Calculated properties

At the a search for hops corrected in HSE06 (with a learned potential, which alone relaxed some or all structures) level, TiAlFeO5 in Cmc21 (ion: Li, by: interstitial, directions: 1) shows a HSE06 migration barrier of interstitial Li along the lowest-energy path of 0.579 eV.